Compound & Symmetry & Case & Functional & Remark & Result \\
\hline
BaAgAs & P63/mmc & interstitial Ag & DFT-HSE06 & further charges may be stable & transition level above valence band (+1/-1) 0.45 eV; transition level below conduction band (+1/-1) 0.24 eV \\
PrBO3 & Pnma & interstitial Pr & r2SCAN with HSE06 band edges & 4f levels left out & transition level above valence band (+3/+2) 3.94 eV; transition level below conduction band (+3/+2) 2.40 eV; transition level above valence band (+2/+1) 4.66 eV; transition level below conduction band (+2/+1) 1.68 eV; transition level above valence band (+1/0) 4.88 eV; transition level below conduction band (+1/0) 1.47 eV \\